First-principles data

r²SCAN gives tetragonal Pd5AgP (P4/mmm) a phonon energy below which half of the resistivity at 77 K lies of 12 meV.